Compound	Symmetry	Functional	Result
Zn4PbS4Te	R3m	r2SCAN+rVV10	cell volume V (hexagonal axes) 702.9 Å³; number of atoms in the cell 30
Hf4CN3	Pm-3m	PET-MAD-S 1.6 (machine-learned potential)	cell volume V (Z = 1) 94.80 Å³